PBE run on CsRb5O2Br2 (No. 139) finished: unit cell volume = 714.7 Å³, number of atoms in the cell = 20
PBEsol run on fcc La (No. 225) finished: unit cell volume = 136.2 Å³, number of atoms in the cell = 4
r2SCAN+rVV10 run on YMnIr (No. 62) finished: unit-cell volume (Z = 4) = 229.3 Å³
HSE06 run on ilmenite-type LiNbO3 finished: conventional cell volume (hexagonal axes) = 334.5 Å³, number of atoms in the cell = 30, volume per atom = 11.15 Å³
MACE-MPA-0 (machine-learned potential) run on Pb2TeS (P4/mmm) finished: cell volume (4 atoms) = 127.0 Å³, volume per atom = 31.76 Å³
HSE06 run on Bi2SbAsO8 (No. 2) finished: unit cell volume = 146.2 Å³, number of formula units Z = 1, volume per atom = 12.18 Å³
r2SCAN run on Mg2MnNbN4 (No. 10) finished: cell volume = 80.72 Å³, number of formula units Z = 1, volume per atom = 10.09 Å³
r2SCAN+rVV10 run on Ca4P2O (No. 139) finished: unit cell volume = 299.9 Å³, number of atoms in the cell = 14
PBEsol run on NiAs-type CoS (No. 194) finished: unit-cell volume = 47.56 Å³, number of formula units Z = 2
PBEsol run on Pb2ZrTiO6 (R3m) finished: unit cell volume (hexagonal axes, 30 atoms) = 399.0 Å³
r2SCAN run on CoBe2 (No. 189) finished: unit cell volume = 74.52 Å³, number of atoms in the cell = 9
HSE06 run on MgHg7O8 (No. 156) finished: unit-cell volume (16 atoms) = 268.0 Å³
r2SCAN run on FePd6 (R-3m) finished: unit cell volume (hexagonal axes, 21 atoms) = 311.2 Å³, volume per atom = 14.82 Å³
PBEsol run on LaMoN3 (R3c) finished: volume of the unit cell (hexagonal axes, 30 atoms) = 381.0 Å³
HSE06+D3 run on Hf2Zr2S5Se3 (No. 6) finished: volume of the conventional unit cell = 288.7 Å³, number of formula units Z = 1, volume per atom = 24.06 Å³
r2SCAN run on CsGaO2 (No. 227) finished: cell volume V (Z = 8) = 594.6 Å³
PBE+U run on Li2AgVO4 (Pmn21) finished: unit cell volume (16 atoms) = 199.4 Å³, volume per atom = 12.46 Å³
mBEEF run on TaW2MoP4 (No. 187) finished: cell volume V = 115.4 Å³, number of formula units Z = 1
revPBE run on zinc-blende CdS (No. 216) finished: cell volume (Z = 4) = 214.3 Å³, volume per atom = 26.79 Å³
LDA run on BeAg2SiTe3S (No. 1) finished: unit cell volume = 191.6 Å³, number of atoms in the cell = 8, volume per atom = 23.95 Å³
rev-vdW-DF2 run on Bi4AsSe7 (No. 164) finished: unit cell volume = 334.7 Å³, number of atoms in the cell = 12, volume per atom = 27.89 Å³
PET-OMat-S (machine-learned potential) run on Ni5PdCu2 (No. 139) finished: unit cell volume = 186.0 Å³, number of atoms in the cell = 16, volume per atom = 11.62 Å³
r2SCAN run on Mg2Hg4TeSe5 (No. 8) finished: cell volume = 706.8 Å³, number of atoms in the cell = 24, volume per atom = 29.45 Å³
MACE-MPA-0 (machine-learned potential) run on Hf4Mn2Ir4NiPtAl4 (I-42m) finished: unit-cell volume = 493.8 Å³, number of atoms in the cell = 32
PBEsol run on Ta2NbC3 (No. 139) finished: unit cell volume (12 atoms) = 131.8 Å³, volume per atom = 10.98 Å³
r2SCAN run on Co2Ni5Pt2 (No. 12) finished: cell volume = 212.4 Å³, number of atoms in the cell = 18
PBE+D3(BJ) run on InBi3Te3 (No. 160) finished: conventional cell volume (hexagonal axes) = 674.8 Å³, number of atoms in the cell = 21, volume per atom = 32.13 Å³
r2SCAN run on InGaNAs (R3m) finished: unit cell volume (hexagonal axes) = 457.9 Å³, number of formula units Z = 6
HSE06 run on CsK2AgO2 (No. 139) finished: unit cell volume (12 atoms) = 290.0 Å³, volume per atom = 24.17 Å³
GFN1-xTB (tight binding) run on GaAl4P4Bi (R3m) finished: unit-cell volume (hexagonal axes, Z = 3) = 727.6 Å³, volume per atom = 24.25 Å³
r2SCAN+D3(BJ) run on CaLaAsSe (No. 160) finished: cell volume V (hexagonal axes) = 334.5 Å³, number of atoms in the cell = 12
rev-vdW-DF2 run on W2SSe3 (No. 25) finished: unit-cell volume = 239.7 Å³, number of atoms in the cell = 12